First-principles data

crystal	symmetry	functional	result
tetragonal BaRh2P2	I4/mmm, tetragonal	r²SCAN	unit-cell volume 198.2 Å³; number of atoms in the cell 10
monoclinic magnesium metaborate	C2, monoclinic	PBE0	unit-cell volume (14 atoms) 136.9 Å³
tetragonal CdY2ScC	P4/mmm, tetragonal	HSE06	unit-cell volume (5 atoms) 111.4 Å³; volume per atom 22.27 Å³
tetragonal Ag2CuSiS4	I-4, tetragonal	r²SCAN+SOC	unit-cell volume (16 atoms) 321.8 Å³
orthorhombic LaNiAu2	Cmcm, orthorhombic	r²SCAN+rVV10	unit-cell volume 310.2 Å³; number of formula units Z 4; volume per atom 19.38 Å³
AgAlTe2	P-4m2	rVV10	unit-cell volume (Z = 1) 127.4 Å³; volume per atom 31.85 Å³
rock-salt AlP	Fm-3m	PET-MAD-S 1.6 (machine-learned potential)	unit-cell volume 129.3 Å³; number of formula units Z 4
hexagonal BaAgGe	P-6m2, hexagonal	SCAN	unit-cell volume 85.68 Å³; number of atoms in the cell 3
tetragonal SnGe2SiO8	P-4, tetragonal	MACE-MPA-0 (machine-learned potential)	unit-cell volume 215.4 Å³; number of formula units Z 1
cubic Pd7Cu	Fm-3m, cubic	EAM (force field)	unit-cell volume 461.8 Å³; number of formula units Z 4; volume per atom 14.43 Å³
monoclinic Y4SiPTe2	P2/m, monoclinic	PET-OMat-S (machine-learned potential)	unit-cell volume 213.2 Å³; number of atoms in the cell 8
BaSrHfSnO6	I-4	r²SCAN	unit-cell volume (Z = 2) 277.9 Å³
tetragonal Hf4TiC5	I4/m, tetragonal	r²SCAN	unit-cell volume 241.2 Å³; number of atoms in the cell 20; volume per atom 12.06 Å³
tetragonal Rh3InAl2	P4/mmm, tetragonal	r²SCAN	unit-cell volume 85.86 Å³; number of atoms in the cell 6
L21 Ni2ZrAl	-	AM05	unit-cell volume 221.8 Å³; number of atoms in the cell 16
orthorhombic GaB2P3	Imm2, orthorhombic	LDA	unit-cell volume (12 atoms) 164.7 Å³